Computed values

Q: What does r2SCAN give for the Ti-Pd-Pt compound TiPd6Pt [P4/mmm, No. 123]?
A: The Im ε_inter at ħω = 3 eV is 16 and the Im ε_inter at ħω = 5 eV is 5.1.

Task: estimate the r2SCAN result for Cu4AuZn8 [I4/mmm].
Answer: Im ε_inter at ħω = 0.5 eV 81, Im ε_inter at ħω = 0.75 eV 65, Im ε_inter at ħω = 1 eV 49, Im ε_inter at ħω = 1.25 eV 57, Im ε_inter at ħω = 1.5 eV 56 and Im ε_inter at ħω = 2 eV 31

Task: estimate the r2SCAN result for FeRhIr [P3m1].
Answer: Im ε_inter at ħω = 0.5 eV 153, Im ε_inter at ħω = 0.75 eV 94, Im ε_inter at ħω = 1 eV 68, Im ε_inter at ħω = 1.25 eV 50, Im ε_inter at ħω = 1.5 eV 44 and Im ε_inter at ħω = 2 eV 30

Q: What does r2SCAN give for the Y-Zn-Ga-Al compound Y4Zn2GaAl [R-3m, No. 166]?
A: The Im ε_inter at ħω = 0.5 eV is 21, the Im ε_inter at ħω = 0.75 eV is 12, the Im ε_inter at ħω = 1 eV is 9.3, the Im ε_inter at ħω = 1.25 eV is 26, the Im ε_inter at ħω = 1.5 eV is 31 and the Im ε_inter at ħω = 2 eV is 26.